First-principles data

At the r²SCAN level, scheelite CaWO4 shows a Fröhlich binding energy for holes of 292 meV and a Fröhlich polaron binding energy Ep (electron) of 322 meV.
At the r²SCAN level, ordered AgInTe0.5Se1.5 [C2, No. 5] shows a Fröhlich binding energy for holes of 9 meV and a Fröhlich polaron binding energy Ep (electron) of 4 meV.